First-principles data

Zr₂AgAl (I4/mmm, no. 139) / SCAN (remark: doubtful: it includes the strain energy of another functional's geometry) / E_f -0.30 eV per atom
Li₃BiS₃ (R3̄, no. 148) / HSE06 with independent particles, at long wavelengths / static birefringence Δn (HSE06, IPA) 0.035 / static refractive index (HSE06, independent-particle approximation) 2.48